Computed values

We ran HSE06 on hexagonal Cd₂ZnS₃ in P6₃mc, no. 186 and found that its volume of the unit cell is 282.7 Å³ and its number of atoms in the cell is 12.
We ran SevenNet-0 (machine-learned potential) on trigonal HgPbF₆ in P3̄, no. 147 and found that its conventional cell volume (Z = 3) is 450.3 Å³.
When monoclinic ZrGeSi₄N₈ in Pm, no. 6 is calculated with PET-OMAD-S (machine-learned potential), the unit cell volume is 166.0 Å³ and the number of atoms in the cell is 14.
When orthorhombic ZrPtGe₂ in Pmn2₁, no. 31 is calculated with PBE, the conventional cell volume is 144.5 Å³ and the number of formula units Z is 2.